When LiNbO2 (P63/mmc) is calculated with r2SCAN+rVV10, the volume of the conventional unit cell is 75.44 Å³ and the number of formula units Z is 2. When tetragonal ZrHfPb2O6 (P4/mmm, No. 123) is calculated with MACE-MPA-0 (machine-learned potential), the cell volume is 146.4 Å³ and the number of formula units Z is 1. When rhombohedral ZrMnO3 (R-3, No. 148) is calculated with GGA-PBEsol, the unit cell volume (hexagonal axes, Z = 6) is 358.1 Å³. We ran r2SCAN+D4 on rhombohedral Sb4TeSe2 (R-3m, No. 166) and found that its cell volume V (hexagonal axes, 21 atoms) is 624.5 Å³.